| crystal | symmetry | theory | calculated band gap [eV] |
|---|---|---|---|
| WBiO2 | R-3m, no. 166 | HSE06 hybrid DFT | 0.0 |